crystal  symmetry  theory  first-shell Ni bond distance (max.) [Å]
Sn₂NiLa  No. 63  r2SCAN meta-GGA  2.584